1. Ag6Sn3Ge3Si4P12 [Cm]: r2SCAN+rVV10 cell volume per atom 19.9 A^3/atom
2. CuPt9Mg2 [P4/mmm]: r2SCAN lightness in the CIE L*a*b* color space 86, a* (CIELAB colour) 1, b* (CIELAB color) 4, CIELAB chroma C* 4